Simulation summary

Formula	Space group	Theory	Result
CdSc2Se4	Fd-3m	r2SCAN	cell volume V 1434 Å³; number of formula units Z 8; volume per atom 25.61 Å³
GaZrN2	#12	MACE-MPA-0 (machine-learned potential)	unit cell volume 92.30 Å³; number of formula units Z 2
NbCo6Al5	#65	SevenNet-l3i5 (machine-learned potential)	unit cell volume (Z = 2) 293.5 Å³; volume per atom 12.23 Å³
MgHg3Zn2S2Se4	#1	HSE06	unit cell volume 305.4 Å³; number of atoms in the cell 12; volume per atom 25.45 Å³
C4H7I2NS2	#9	PBEsol	volume of the unit cell 987.7 Å³; number of atoms in the cell 64
Mg6SSe2Te3	#6	HISS	cell volume V 346.7 Å³; number of atoms in the cell 12
Mn2GeSe4	#62	r2SCAN	cell volume 657.2 Å³; number of atoms in the cell 28
B2 AgLi	-	PBEsol	unit cell volume (2 atoms) 30.06 Å³; volume per atom 15.03 Å³
Lu2Cu2Co2AsP3	#5	r2SCAN	cell volume 284.5 Å³; number of formula units Z 2
InPaO4	#15	r2SCAN	volume of the unit cell (Z = 4) 309.1 Å³
ZrGeO4	#31	PBE	volume of the conventional unit cell 137.0 Å³; number of formula units Z 2
TeCl4	P41212	r2SCAN+rVV10	unit cell volume (Z = 4) 629.4 Å³; volume per atom 31.47 Å³